First-principles data

When TaNi3Si2 (#12) is calculated with DFT (PBEsol), the electronic density of states near the Fermi level (within about 0.4 eV) is 0.583 states/eV per atom.
When Ru4ZrGe3 (Im-3m) is calculated with DFT (PBEsol), the electronic density of states near the Fermi level (within about 0.4 eV) is 0.335 states/eV per atom, the Voigt–Reuss–Hill shear modulus is 74.73 GPa, the isotropic Young's modulus in the Voigt–Reuss–Hill (VRH) scheme is 202.2 GPa, the highest phonon frequency at q = 0 for the cell used in the calculation is 271.7 1/cm, the alloy formation enthalpy from the Pm-3m parent compounds RuGe and RuZr is -25.46 meV/atom and the ν_H is 0.352.
We ran DFT-LDA on iron antimonate (FeSbO4) (#109) (spin-polarized, FM) and found that its electronic density of states near the Fermi level (within about 0.4 eV) is 0.468 states/eV per atom, its spin polarization near E_F is -61.01 % and its maximum site-projected spin moment is 2.577 μB.
We ran DFT (r2SCAN) on Fe substituting for Zn (6-fold site) in Hf3Zn3N (Fd-3m) (1 in 12) (remark: doubtful) and found that its electronic density of states near the Fermi level (within about 0.4 eV) is 0.541 states/eV per atom and its maximum site-projected spin moment is 2.730 μB.
We ran r2SCAN+SOC on neutral nitrogen in an interstitial position in PdAu3Al (#12) (calculated in a cell of 30 atoms) and found that its electronic density of states near the Fermi level (within about 0.4 eV) is 0.286 states/eV per atom.
We ran hybrid DFT (HSE06) on a substitutional gallium impurity at the indium site (next to 6 Au and 4 Cu) in Au3CuIn2 (#99) (sublattice concentration 1/8) and found that its electronic density of states near the Fermi level (within about 0.4 eV) is 0.286 states/eV per atom.
We ran DFT (r2SCAN) on a neutral platinum-on-lanthanum antisite (next to 7 Pt) in La4Pt3Au (#25) (calculated in a cell of 32 atoms) and found that its electronic density of states near the Fermi level (within about 0.4 eV) is 0.687 states/eV per atom.
We ran DFT (r2SCAN) on In5B2Sb3As4 (#160) and found that its electronic density of states near the Fermi level (within about 0.4 eV) is 0.083 states/eV per atom.
We ran DFT (r2SCAN) on a substitutional sodium impurity at the cobalt site in cobalt distannide (CoSn2) (#140) (sublattice concentration 1/8) and found that its electronic density of states near the Fermi level (within about 0.4 eV) is 0.538 states/eV per atom.
When TaV2WTe8 (#44) (keeping the TaNb2WTe8 lattice) is calculated with rVV10, the electronic density of states near the Fermi level (within about 0.4 eV) is 0.590 states/eV per atom, the spin polarization near E_F is -0.29 % and the maximum site-projected spin moment is 1.070 μB.
We ran r2SCAN+rVV10 on L12 Pt3In and found that its electronic density of states near the Fermi level (within about 0.4 eV) is 0.676 states/eV per atom.
When Sc2NiRuGa2 (Pmma) (1 + 1 superlattice) is calculated with HISS, the electronic density of states near the Fermi level (within about 0.4 eV) is 0.422 states/eV per atom.
We ran DFT (r2SCAN) on a substitutional gold impurity at the titanium site in TiPd2 (#139) (x_Au = 11.1%) and found that its electronic density of states near the Fermi level (within about 0.4 eV) is 0.557 states/eV per atom.
When a substitutional silicon impurity at the aluminum site (next to 4 As) in Ga2Al4N3As3 (#156) (sublattice concentration 1/12) is calculated with DFT (r2SCAN), the electronic density of states near the Fermi level (within about 0.4 eV) is 0.114 states/eV per atom.
When In5AlAs3Sb3 (Amm2) is calculated with DFT (r2SCAN) (remark: doubtful: this method may have relaxed the cell to another structure than the given one), the electronic density of states near the Fermi level (within about 0.4 eV) is 0.341 states/eV per atom.
We ran SG4 on a substitutional tin impurity at the antimony site (site 2 of 2) in Sc4AsSb3 (#65) (sublattice concentration 1/12) and found that its electronic density of states near the Fermi level (within about 0.4 eV) is 0.257 states/eV per atom.
We ran TM on Ti2As (#157) and found that its electronic density of states near the Fermi level (within about 0.4 eV) is 0.967 states/eV per atom.
We ran DFT (r2SCAN) on TaNbV10 (C2/m) and found that its electronic density of states near the Fermi level (within about 0.4 eV) is 1.524 states/eV per atom, its highest phonon frequency at q = 0 for the cell used in the calculation is 264.6 1/cm and its alloy formation enthalpy from the P-3m1 parent compounds NbV5 and TaV5 is -0.742 meV/atom.
We ran DFT-LDA on SrY2Al9 (#166) and found that its electronic density of states near the Fermi level (within about 0.4 eV) is 0.448 states/eV per atom.
We ran r2SCAN+D3(BJ)-ATM on MgPt3 (#65) and found that its electronic density of states near the Fermi level (within about 0.4 eV) is 0.628 states/eV per atom.
We ran DFT-LDA on titanium(IV) phosphide (Ti3P4) (#62) and found that its electronic density of states near the Fermi level (within about 0.4 eV) is 0.465 states/eV per atom.
We ran r2SCAN+SOC on TiAl5 (#167) and found that its electronic density of states near the Fermi level (within about 0.4 eV) is 0.572 states/eV per atom.
We ran HSEsol on a neutral zirconium-on-tellurium antisite (site 2 of 2) in Zr2Te (#12) (calculated in a cell of 36 atoms) and found that its electronic density of states near the Fermi level (within about 0.4 eV) is 0.597 states/eV per atom.
When a neutral palladium vacancy in ScPtPd2 (#123) (calculated in a cell of 32 atoms) is calculated with DFT (r2SCAN), the electronic density of states near the Fermi level (within about 0.4 eV) is 0.588 states/eV per atom.
We ran hybrid DFT (HSE06) on a neutral aluminum vacancy in Nb2Al (#140) (calculated in a cell of 24 atoms) and found that its electronic density of states near the Fermi level (within about 0.4 eV) is 0.588 states/eV per atom.
We ran DFT (PBEsol) on neutral hydrogen in an interstitial position in ZrRhAs (#157) (calculated in a cell of 27 atoms) and found that its electronic density of states near the Fermi level (within about 0.4 eV) is 0.516 states/eV per atom.
When a neutral Cu interstitial in BaPtBiO6 (P312) (27-atom cell) is calculated with DFT (r2SCAN), the electronic density of states near the Fermi level (within about 0.4 eV) is 0.254 states/eV per atom.
When N substituting for C in Sc8C3Se3O (R-3m) (1 in 6) is calculated with DFT-LDA, the electronic density of states near the Fermi level (within about 0.4 eV) is 0.424 states/eV per atom.
We ran MS-B86bl on a substitutional lead impurity at the indium site (next to 4 Ag and 6 Au) in Au3Ag2In3 (#12) (sublattice concentration 1/9) and found that its electronic density of states near the Fermi level (within about 0.4 eV) is 0.299 states/eV per atom.
When a substitutional indium impurity at the palladium site (4-fold site) in ZrPd6Si4 (#187) (sublattice concentration 1/18) is calculated with optPBE-vdW, the electronic density of states near the Fermi level (within about 0.4 eV) is 0.386 states/eV per atom.
When Ru2Ag3Cu3 (#12) is calculated with hybrid DFT (HSE06), the electronic density of states near the Fermi level (within about 0.4 eV) is 0.540 states/eV per atom.
We ran DFT (r2SCAN) on a neutral platinum vacancy (site 4 of 4) in Mn2Pt9Sn (#123) (calculated in a cell of 24 atoms) and found that its electronic density of states near the Fermi level (within about 0.4 eV) is 0.634 states/eV per atom, its spin polarization near E_F is 15.97 %, its total spin magnetic moment of the cell is 18.44 μB and its maximum site-projected spin moment is 4.198 μB.